Calculated properties

When AlF6LiNa2 in P21/c is calculated with r²SCAN, the unit cell volume (20 atoms) is 206.8 Å³.
We ran r²SCAN on Cd3SSe2 in P3m1 and found that its unit cell volume is 332.6 Å³ and its number of formula units Z is 2.
We ran OFR2 on Nb3Ta2Ti2 in R-3m and found that its unit cell volume (hexagonal axes, 21 atoms) is 364.9 Å³.
We ran PET-OMat-S (machine-learned potential) on In3Pd3Sn2 in R3m and found that its unit cell volume (hexagonal axes) is 538.4 Å³, its number of formula units Z is 3 and its volume per atom is 22.43 Å³.
We ran r2SCAN+U on Fe9O16Si3 in Pm and found that its unit cell volume is 285.9 Å³ and its number of formula units Z is 1.
We ran PET-OMat-S+D3(BJ) (machine-learned potential) on ZrSnS4 in P2/m and found that its unit cell volume is 133.8 Å³, its number of atoms in the cell is 6 and its volume per atom is 22.31 Å³.
When La3BiO4F4 in P-43m is calculated with r²SCAN, the unit cell volume (Z = 1) is 188.4 Å³.
We ran r²SCAN on Lu2Co3NiTl2 in Pmm2 and found that its unit cell volume is 141.8 Å³, its number of formula units Z is 1 and its volume per atom is 17.72 Å³.
When hexagonal zinc selenide is calculated with PET-MAD-S 1.6 (machine-learned potential), the unit cell volume is 91.14 Å³ and the number of atoms in the cell is 4.
When Al2GaN4Y in C2/m is calculated with DFT-LDA, the unit cell volume is 159.8 Å³ and the number of formula units Z is 2.
When O5RbTa2 in Cmmm is calculated with SevenNet-0 (machine-learned potential), the unit cell volume is 210.3 Å³ and the number of formula units Z is 2.
We ran GGA-PBEsol on fluorite-type mercuric fluoride and found that its unit cell volume (12 atoms) is 170.0 Å³.
When Mg4PdAu2 in R-3m is calculated with HSE, the unit cell volume (hexagonal axes) is 395.3 Å³ and the number of formula units Z is 3.
We ran B3LYP on BiMn2O5 in Pbam and found that its unit cell volume (Z = 4) is 383.0 Å³ and its volume per atom is 11.97 Å³.
When GaMo3N5 in Cmcm is calculated with r²SCAN, the unit cell volume (144 atoms) is 1503 Å³ and the volume per atom is 10.44 Å³.
We ran GGA-PBEsol on Al4GaSiY2 in Amm2 and found that its unit cell volume (16 atoms) is 296.6 Å³.
When Se4SnTa in P-3m1 is calculated with PBE+D3(BJ), the unit cell volume is 140.0 Å³ and the number of formula units Z is 1.
We ran HSE on zinc oxide in R3m and found that its unit cell volume (hexagonal axes) is 214.9 Å³ and its number of atoms in the cell is 18.
When LiTaRuGe in F-43m is calculated with GGA-PBEsol, the unit cell volume is 221.8 Å³, the number of atoms in the cell is 16 and the volume per atom is 13.86 Å³.
When GaPd7 in P-6m2 is calculated with GGA-PBE, the unit cell volume (Z = 1) is 121.8 Å³.
When Na2S3SeTa2 in P3m1 is calculated with GGA-PBEsol, the unit cell volume is 143.4 Å³ and the number of formula units Z is 1.
When AlCu2GaS4 in I-4 is calculated with HSE, the unit cell volume is 301.0 Å³ and the number of formula units Z is 2.
When AlCHf2 MAX phase in P63/mmc is calculated with GGA-PBEsol, the unit cell volume is 130.2 Å³ and the number of formula units Z is 2.
We ran GGA-PBE on Sb3ScSe3Te3 in Cm and found that its unit cell volume is 667.2 Å³ and its number of formula units Z is 2.
When CFNSSn in Pnma is calculated with HSE06+D3, the unit cell volume is 386.0 Å³ and the number of atoms in the cell is 20.
We ran optB88-vdW on Nb2Ta3 in I4/mmm and found that its unit cell volume is 182.0 Å³ and its number of formula units Z is 2.
We ran r²SCAN on Ga2O5Ta in P-3m1 and found that its unit cell volume is 92.40 Å³ and its number of formula units Z is 1.
When Ag4LuZn2 in I4/mmm is calculated with r²SCAN, the unit cell volume is 248.2 Å³, the number of formula units Z is 2 and the volume per atom is 17.73 Å³.
We ran r2SCAN+rVV10 on Rb2CuPd2S4 in Pm and found that its unit cell volume is 856.4 Å³ and its number of formula units Z is 4.
When CSi3 in Imm2 is calculated with r²SCAN, the unit cell volume (Z = 4) is 239.5 Å³.
We ran PET-OMAD-S (machine-learned potential) on AsBaPt in P63/mmc and found that its unit cell volume (6 atoms) is 152.7 Å³.
We ran EAM (force field) on L21 AlPd2Ti and found that its unit cell volume (Z = 4) is 265.5 Å³.